With HSE06+D3(BJ), we obtain for a neutral Se-on-S antisite (next to 2 Ta and 1 W) in Ta3WS6Se2 (Imm2) (24-atom cell, from the pure elements) (remark: doubtful: it includes the strain energy of another functional's geometry) a formation energy of 0.39 eV.
Calculations on Vac(Te)[0] (site 4 of 5) in rhombohedral Cd7S2Te5 (R3m, No. 160) (42 atoms per supercell, pure elements as reference) with r2SCAN+D3(BJ)-ATM (remark: doubtful: it includes the strain energy of another functional's geometry) yield a formation energy of 2.88 eV.
Calculations on a neutral Ta vacancy in HfTa3C4 (Pm-3m) (Ta-rich) with r²SCAN yield a formation energy of 4.23 eV.
With r²SCAN, we obtain for C(i)[0] in tetragonal La2Zn5Al3 (P-4m2, No. 115) (30 atoms per supercell, pure elements as reference) a formation energy of 1.26 eV.
Calculations on a neutral Ta-on-W antisite (8-fold site) in Ta5W4Pd (P4/mmm) (40-atom cell, from the pure elements) with r2SCAN+SOC (remark: doubtful: it includes the strain energy of another functional's geometry) yield a formation energy of 0.16 eV.
Calculations on H(i)[0] in trigonal RbAgSiF6 (P312, No. 149) (27 atoms per supercell, pure elements as reference) with SevenNet-0 (machine-learned potential) yield a formation energy of 0.81 eV.
With MACE-MPA-0 (machine-learned potential), we obtain for Vac(Cu)[0] (next to 7 Al and 3 Cu) in monoclinic ZrCu5Al7 (C2, No. 5) (26 atoms per supercell, pure elements as reference) a formation energy of 1.02 eV.
With r²SCAN, we obtain for Vac(S)[0] in orthorhombic YPS (Pnma, No. 62) (4c position, (x, y, z) = (0.49, 0.25, 0.69), sulfur-rich environment) a formation energy of 3.66 eV.
Calculations on Cu(i)[0] in orthorhombic GaBAs2 (Fmm2, No. 42) (32 atoms per supercell, pure elements as reference) with PET-OMAD-S (machine-learned potential) yield a formation energy of 1.90 eV.
Calculations on a neutral O vacancy in LuPa2O6 (Immm) (O-rich) with r²SCAN yield a formation energy of 6.31 eV.
With r2SCAN+rVV10, we obtain for Vac(As)[0] in tetragonal In2GaAs3 (I-4m2, No. 119) (2c position, (x, y, z) = (0, 0.5, 0.25), arsenic-rich environment) a formation energy of 2.42 eV.
Calculations on Vac(In)[0] (site 4 of 4) in monoclinic In4GaAl3N8 (Pm, No. 6) (32 atoms per supercell, pure elements as reference) with optB88-vdW (remark: doubtful: it includes the strain energy of another functional's geometry) yield a formation energy of 5.75 eV.
Calculations on Vac(Co)[0] in cubic Co3Sn7 (Im-3m, No. 229) (supercell of 40 atoms, under cobalt-rich conditions) with GGA-PBEsol yield a formation energy of 1.28 eV.
With TM, we obtain for a neutral P vacancy (site 3 of 3) in Al2B2P3Sb (R3m) (32-atom cell, from the pure elements) (remark: doubtful: it includes the strain energy of another functional's geometry) a formation energy of 2.43 eV.
With GGA-PBEsol, we obtain for Vac(Ga)[0] (next to 2 Fe and 9 Ga) in orthorhombic MnFeGa12 (Amm2, No. 38) (28 atoms per supercell, pure elements as reference) a formation energy of 0.56 eV.
Calculations on F(i)[0] in rhombohedral RaB2PbO6 (R-3, No. 148) (30 atoms per supercell, pure elements as reference) with r2SCAN+rVV10 (remark: doubtful: it includes the strain energy of another functional's geometry) yield a formation energy of -0.77 eV.
With HSE, we obtain for Vac(Mn)[0] in tetragonal MnAu2Al (P4/mmm, No. 123) (32 atoms per supercell, pure elements as reference) (remark: not the ground state; doubtful: it includes the strain energy of another functional's geometry) a formation energy of 0.81 eV.
Calculations on Vac(Ir)[0] (site 1 of 2) in tetragonal Ir3CuAl4 (P4/mmm, No. 123) (32 atoms per supercell, pure elements as reference) with PET-OMAD-S (machine-learned potential) yield a formation energy of 1.65 eV.
With r²SCAN, we obtain for Vac(As)[0] in cubic Ga8BiAs7 (F-43m, No. 216) (Wyckoff site 24g, x = 0.0, y = 0.25, z = 0.25, arsenic-rich environment) a formation energy of 2.95 eV.
Calculations on Vac(Pt)[0] in hexagonal CaPt3B (P-6m2, No. 187) (30 atoms per supercell, pure elements as reference) with MACE-MPA-0 (machine-learned potential) yield a formation energy of 1.83 eV.
With r²SCAN, we obtain for a neutral S vacancy in NaSr3SiS3 (I-43m) (S-rich) a formation energy of 5.09 eV.
Calculations on O(i)[0] in trigonal Pt3Pd3GeSi2 (P3, No. 143) (27 atoms per supercell, pure elements as reference) with GGA-PBEsol yield a formation energy of 0.36 eV.
With r²SCAN, we obtain for Vac(Sn)[0] in tetragonal CaNi4Sn2 (I4/mcm, No. 140) (μ_Sn at the Sn-rich limit) (remark: ends as Ni on Sn's site beside a vacancy of Ni) a formation energy of 2.05 eV.
Calculations on Vac(Ga)[0] (5-fold site) in tetragonal LaIrPdGa2 (P4/nmm, No. 129) (30 atoms per supercell, pure elements as reference) with optB88-vdW (remark: doubtful: it includes the strain energy of another functional's geometry) yield a formation energy of 1.02 eV.
Calculations on a neutral C vacancy (site 2 of 2) in Ti5C4O (R-3m) (40-atom cell, from the pure elements) with r2SCAN+rVV10 yield a formation energy of 1.07 eV.
Calculations on Si(Sb)[0] in orthorhombic Sc5Si2Sb (Fmmm, No. 69) (32 atoms per supercell, pure elements as reference) with r²SCAN yield a formation energy of 0.73 eV.
With HSE, we obtain for a neutral Cs-on-K antisite in CsKCd2P2 (P-3m1) (24-atom cell, from the pure elements) (remark: doubtful: it includes the strain energy of another functional's geometry) a formation energy of 0.36 eV.
Calculations on Vac(Mg)[0] in trigonal Sr2MgS3 (P-3m1, No. 164) (24 atoms per supercell, pure elements as reference) with GGA-PBEsol (remark: doubtful) yield a formation energy of 5.84 eV.
With r²SCAN, we obtain for Vac(O)[0] (site 5 of 6) in triclinic CuZn2WO6 (P1, No. 1) (30 atoms per supercell, pure elements as reference) a formation energy of 3.46 eV.
With r²SCAN, we obtain for Vac(Sb)[0] in tetragonal BaMg2Sb2 (I4/mmm, No. 139) (45 atoms per supercell, pure elements as reference) a formation energy of 3.04 eV.
With r²SCAN, we obtain for a neutral As vacancy in Ca3Pd4As4 (Immm) (site 4i at 0 0 0.45, As-rich) a formation energy of 2.02 eV.
Calculations on Vac(In)[0] (site 4 of 5) in tetragonal MgLa3In12 (P4/mmm, No. 123) (32 atoms per supercell, pure elements as reference) with r²SCAN yield a formation energy of 1.40 eV.